Computed values

Compound, Space group, Functional, Unit cell volume [Å³], Number of formula units Z
Ta3NbNi4, I4mm, DFT-PBEsol, 225.4, 2